DFT results

Sn2Ge3Se6 (space group C2) | AM05 (remark: doubtful: it includes the strain energy of another functional's geometry) | energy of mixing from Sn5Se6 and Ge5Se6 in the C2/m structure: 6.636 meV/atom